We ran r2SCAN+D3(BJ) on a Pt substitutional on Pd (PtPd) in TiPdSi (#62) (1 of 8 replaced) and found that its substitution energy is -0.62 eV. When a P substitutional on O (PO) (1-fold site) in Bi2TiO5 (#36) (1 of 20 replaced) is calculated with SevenNet-0+D3(BJ) (machine-learned potential), the substitution energy is 5.00 eV.